Simulation summary

Crystal  Symmetry  System  Theory  Cell volume per atom [Å³/atom]
In₃SbTe₂  Immm, no. 71  under 0.5 GPa  PBEsol  28
Cs₄BiZnInTe₃  Pma2, no. 28  -  HSE06  46
In2Ga2As3Sb  P3m1  -  GFN1-xTB (tight binding)  27
TiₓZr₁₋ₓS₂ (x = 0.897)  P3̄m1, no. 164  randomly substituted solid solution  r2SCAN+rVV10  20